{"formula": "La3Sr3P3Te2Se", "sg": "Cm", "xc": "r2SCAN", "cell volume V [Å³]": 756.5, "number of formula units Z": 2}
{"formula": "LaHgBiO", "sg": "P4/nmm", "xc": "SCAN+rVV10", "cell volume V (Z = 2) [Å³]": 187.9, "volume per atom [Å³]": 23.49}
{"formula": "CrB-type yttrium monosilicide", "xc": "MACE-MPA-0 (machine-learned potential)", "cell volume V [Å³]": 173.8, "number of atoms in the cell": 8}
{"formula": "Sn2PtS5Se", "sg": "P3m1", "xc": "rVV10", "cell volume V (Z = 1) [Å³]": 203.1}